Crystal; Space group; Functional; Frequency of the strongest IR mode [1/cm]; Integrated intensity of the strongest infrared absorption band [km/mol]; Infrared intensity sum [km/mol]; Maximum polar LO phonon wavenumber [1/cm]
SrFe3O(PO4)3; P21/m; r2SCAN+U and HSE06; 1062; 1880; 18536; 1234
CaLa2B10O19; C2; DFT (r2SCAN); 1406; 3900; 31338; 1520
LuOI; P4/nmm; r2SCAN+rVV10 and r2SCAN; 377; 1156; 1568; 567
RbGd2CuSe4; Cmcm; r2SCAN+rVV10 and PBEsol; 166; 399; 1642; 213
C6H3KN2O4; Cc; r2SCAN+rVV10 and r2SCAN; 354; 2618; 15299; 3210
pyrochlore Yb2Sn2O7; -; r2SCAN and HSE06; 350; 3819; 7650; 705
Sr3GaP3; Cmce; r2SCAN+rVV10 and r2SCAN; 209; 562; 3538; 338
half-Heusler LiAlSi; -; DFT (r2SCAN); 375; 1404; 1449; 419